{"compound": "Ag₄Pd₃", "space_group": "C2/m", "method": "DFT-r2SCAN", "interband part of Im ε(ω) at a photon energy of 3 eV": 8.8, "interband part of Im ε(ω) at a photon energy of 5 eV": 4.2}
{"compound": "Li2CdSiS3Te", "space_group": "Cm", "method": "DFT-PBEsol", "E_form [eV/atom]": -0.8}